We ran r²SCAN, against HSE06's band edges on Si_O in wurtzite OZn and found that its defect PL peak position is 0.87 eV and its classical capture barrier height in the configuration coordinate diagram is 0.25 eV.